Computed values

According to r²SCAN, Sc4Ti2MgZnN2 (I4/mmm) has a cell volume of 326.7 Å³ and a number of formula units Z of 2. According to r²SCAN, Ir6Sn5Bi (P-6) has a unit cell volume (12 atoms) of 243.1 Å³. At the PBEsol level, Nb5Rh (P2/m) shows a cell volume of 100.5 Å³, a number of formula units Z of 1 and a volume per atom of 16.76 Å³. At the PBE level, Ni3O5 (C2/c) shows a cell volume of 296.6 Å³ and a number of formula units Z of 4. According to MACE-MPA-0 (machine-learned potential), Ag2ScInS4 (P222_1) has a volume of the unit cell (16 atoms) of 400.7 Å³. According to r²SCAN, Ca2Au7Zn2 (C2/m) has a unit cell volume (Z = 2) of 451.0 Å³. At the PBEsol level, Bi2Os2O7 (Fd-3m) shows a unit cell volume (88 atoms) of 1106 Å³. According to SevenNet-0 (machine-learned potential), Cs2KInF4 (Cm) has a unit cell volume of 420.4 Å³ and a number of formula units Z of 2. At the MS2 level, Li2YAg (F-43m) shows a unit cell volume of 332.1 Å³, a number of atoms in the cell of 16 and a volume per atom of 20.76 Å³. At the rev-vdW-DF2 level, La4Cu6MnS10 (P-1) shows a conventional cell volume (Z = 1) of 400.9 Å³ and a volume per atom of 19.09 Å³. According to r²SCAN, RbSrCl3 (P4/mbm) has a unit cell volume of 340.0 Å³ and a number of atoms in the cell of 10. At the r²SCAN level, MgPd4Ag (C2/m) shows a conventional cell volume (Z = 2) of 187.3 Å³. According to rSCAN, CuTi2As3 (P-4m2) has a cell volume V of 96.21 Å³ and a number of atoms in the cell of 6. At the PBEsol level, Ca2MnNi2 (C2/m) shows a cell volume V (Z = 2) of 185.4 Å³ and a volume per atom of 18.54 Å³. According to PBEsol, BaAg2S2 (I4/mmm) has a volume of the unit cell (Z = 2) of 215.6 Å³. At the PBEsol level, Ti4MgSiC2 (P-6m2) shows a conventional cell volume (8 atoms) of 110.8 Å³.